## Hf1 Mg1 Pt2 Sb2 (I4̄2d)
r2SCAN+rVV10 results
unit-cell volume (24 atoms): 504.0 Å³

## Al1 Ga2 N5 Sc2 (R3m)
PET-OMAD-S+D3(BJ) (machine-learned potential) results
unit-cell volume (hexagonal axes): 289.9 Å³
number of atoms in the cell: 30
volume per atom: 9.664 Å³